Computed values

At the r2SCAN level, TlAgZn2As2Se6 in I222 shows a net magnetic moment μ of 0.00 μB per atom. At the r2SCAN+rVV10 level, Rb3Bi2Cl6F3 in P-3m1 shows an electron DOS mass m_de of 0.69 m₀, an effective density of states at the conduction band edge at room temperature of 1.4e+19 cm⁻³, an energy separation to the next conduction band of 0.73 eV, an effective hole mass of 1.4 m₀, a m*_DOS,h of 2.5 m₀ and a N_V (300 K) of 1e+20 cm⁻³. According to PBEsol, D022 InPd₃ (-1% (110) biaxial strain) has a D(E) averaged from about 0.2 eV below to about 0.2 eV above E_F of 0.418 states/eV per atom, a mean magnitude of the group velocity on the Fermi surface of 6.271 10⁵ m/s, a strain energy per atom of 2.081 meV atom⁻¹ and a mean in-plane normal stress in the tension-positive convention of -2.171 GPa. At the r2SCAN level, V7C3 in Pnma shows a plasma frequency of 1.84 eV, a Fermi-surface rms average of v_F of 1.50 ×10⁵ m/s, a ρλ of 23.4 ×10⁻¹⁶ Ω m², an ω_p,min of 1.74 eV, a Drude plasma energy (maximum over directions) of 1.98 eV and a product of resistivity and electron mean free path along the most favourable axis of 21.0 ×10⁻¹⁶ Ω m². At the r2SCAN level, YB₁₂ in Fm3̄m shows a NN B–B separation of 1.72 angstrom and a NN Y–B separation of 2.78 angstrom. At the r2SCAN+rVV10 level, Tl₃AsTe₃ in P2₁3 shows a calculated density of 7.61 g/cm³, an E_compound − E_competing phases of 3 meV atom⁻¹ and an E_coh per atom of 2.75 eV per atom. According to r2SCAN+U, Ca2CoNbO6 in P21/c (at 300 K) has a percentage ratio of third-order to harmonic forces under classical thermal sampling of 14, a percent of heat-carrying phonon scattering due to four-phonon processes of 7 and a percentage of lattice thermal conductivity from wave-like tunnelling of 7. At the r2SCAN level, Fe₄NaSb₁₂ in P4/mmm shows a maximum atomic magnetic moment μ_max of 2.97 Bohr magnetons, a saturation magnetisation μ_0M_s of 0.00 T, a magnitude of the spin polarization at the Fermi level of 0.00 % and a FM stabilisation energy against the most favourable competing order of -148 meV per magnetic atom. As measured, Fe4NaSb12 (filled skutterudite, Im-3) has an ordered moment of 0.6 μB (powder, for Fe, 2 K, neutron diffraction). At the LDA (VWN) level, GaCo₃Mg₂ in R3̄m (-1% (0001) biaxial strain) shows a net magnetic moment μ of 0.57 μB per atom. At the r2SCAN+rVV10 with HSE06 band edges level, orthorhombic KNbO₃(010)/cubic Si(110), lattice match 2 shows a valence band lineup (KNbO₃ measured from Si) of -3.10 eV and a conduction band lineup (KNbO₃ measured from Si) of -0.924 eV. According to r2SCAN, Ir₂Ni₄NbTa in Amm2 has a magnitude of the Nb quadrupole coupling constant of 68.4 MHz and a highest Nb NQR frequency of 10.8 MHz. According to r2SCAN, WBiO₄F in C2/m (remark: without LO-TO splitting) has a highest optical phonon frequency at Γ of 990 cm^-1. At the r2SCAN level, MnCu7 in Fm-3m (remark: metallic, and in good metals electrons carry most of the heat) shows an electronic thermal conductivity at room temperature from the Wiedemann–Franz law (PBEsol) of 86 W/m·K, a bulk-to-shear modulus ratio of 2.62, a P-wave velocity V_P of 5.07 km/s, a transverse sound velocity of 2.55 km/s, an average acoustic velocity of 2.86 km/s, a θ_D of 373 K and a minimum phonon thermal conductivity of 1.1 W/m·K. According to optB86b-vdW, Ni₂LiNaO₄ in P1̄ has a net magnetic moment μ of 0.25 μB per atom. At the r2SCAN level, Al₈Cu₄Pr in I4/mmm shows an average volume per atom of 15.3 Å3/atom. At the r2SCAN level, K2IrS2 in Immm shows an average volume per atom of 24.1 Å3/atom. According to r2SCAN, SrAg3Ti4O12 in Im-3 has a shear modulus of 110 GPa, an elastic modulus of 280 GPa, a Poisson coefficient of 0.28, a calculated density of 5.98 g/cm³, a bulk modulus of elasticity of 208 GPa and a Ranganathan–Ostoja-Starzewski anisotropy index of 0.03. According to r2SCAN, SnAl₂Ca₅ in I4/mcm has a bulk modulus B of 31 GPa. According to r2SCAN + SOC, free holes in barite-type CsClO₄ (remark: The holes are so heavy that they may hop rather than move in bands, which the calculation assumes) has a Seebeck coefficient S at T = 900 K and doping concentration 1e+18 cm⁻³ of 933 μV/K, a Seebeck coefficient S at T = 900 K and doping concentration 1e+19 cm⁻³ of 735 μV/K, a Seebeck coefficient S at T = 900 K and doping concentration 1e+20 cm⁻³ of 536 μV/K and a Seebeck coefficient S at T = 900 K and doping concentration 1e+21 cm⁻³ of 337 μV/K. According to HSE06, CuTa₈N₉ in R3m (short dopant–dopant distance) has a D(E) averaged from about 0.4 eV below to about 0.4 eV above E_F of 0.196 states/eV per atom. According to r2SCAN, PtRhHf₂ in Cmcm has a calculated band gap of 0.00 eV. At the r2SCAN level, Ca₃La₃B₅O₁₅ in P6₃mc shows a maximum phonon frequency of 1375 cm^-1, a frequency of the highest longitudinal optical (LO) mode at the Γ point of 1375 cm^-1, a first moment of the normalized phonon density of states of 485 cm^-1, a Debye temperature from the mean lattice vibrational frequency of 931 K, a maximum phonon gap width Δω_max of 248 cm^-1 and a vibrational energy at 0 K of 90.3 meV atom⁻¹. According to r2SCAN, Hf₂B₃ in Cmcm has an elastic constant C11 of 435 GPa, an elastic constant C12 of 127 GPa, an elastic constant C13 of 109 GPa, an elastic constant C22 of 463 GPa, an elastic constant C23 of 75.3 GPa and an elastic constant C33 of 562 GPa. At the r2SCAN+U level, Fe₂Ni₂O₅ in C2/m shows an enthalpy of formation of -1.46 eV per atom.